- A15 Cr$_3$Si: LAK unit cell volume (8 atoms) 101.8 Å³